Simulation summary

1. m-hafnium(IV) oxide, complex formed by substitutional magnesium on the hafnium site and substitutional sulfur on the oxygen site (Mg$_{\mathrm{Hf}}$–S$_{\mathrm{O}}$): HSE06 (remark: Mg_Hf–S_O(+6) may not be converged) spin magnetic moment in the +6 charge state 0 Bohr magnetons
2. alpha-aluminum(III) oxide, complex formed by substitutional hafnium on the aluminum site and a vacant oxygen site (Hf$_{\mathrm{Al}}$–Vac$_{\mathrm{O}}$): HSE06 (remark: another spin is within 0.1 eV) spin magnetic moment in the -1 charge state 2 Bohr magnetons
3. ordered Hf$_{0.5}$Zr$_{0.5}$O$_2$ (Pc), complex formed by substitutional fluorine on the oxygen site and a vacant zirconium site (F$_{\mathrm{O}}$–Vac$_{\mathrm{Zr}}$), ordered alloy: HSE06 (remark: the host may rearrange around F_O–v_Zr(0); F_O–v_Zr can rearrange into a lower defect) spin magnetic moment in the 0 charge state 1 Bohr magnetons
4. ZnO (zinc monoxide), complex formed by substitutional aluminum on the zinc site and substitutional silicon on the zinc site (Al$_{\mathrm{Zn}}$–Si$_{\mathrm{Zn}}$): HSE06 spin magnetic moment in the +3 charge state 0 Bohr magnetons
5. alpha-quartz silicon(IV) oxide (P3$_2$21), complex formed by substitutional arsenic on the silicon site and the fluorine interstitial (As$_{\mathrm{Si}}$–F$_{\mathrm{i}}$): HSE06 spin magnetic moment in the +1 charge state 1 Bohr magnetons, spin magnetic moment in the 0 charge state 0 Bohr magnetons
6. zinc-blende carborundum, substitutional aluminum on the silicon site (Al$_{\mathrm{Si}}$): HSE06 spin magnetic moment in the -1 charge state 0 Bohr magnetons